DFT results

With HSE06, we obtain for Bi2MgO4 (P42/mbc, tetragonal) a unit cell volume of 455.3 Å³ and a number of formula units Z of 4.